With r²SCAN+rVV10, we obtain for orthorhombic BaCO3(001) covered by cubic ZrO2(111) a work of separation of 0.34 J/m², a shortest distance across of 2.68 Å and an interface dipole of 0.62 eV.